Computed values

- Cd5Se3Te2 (space group R-3m): DFT-PBEsol cell volume V (hexagonal axes) 727.6 Å³, number of formula units Z 3
- Ba₈Y₄Cu₁₂O₂₅ (space group No. 47): DFT-r2SCAN cell volume V 701.2 Å³, number of formula units Z 1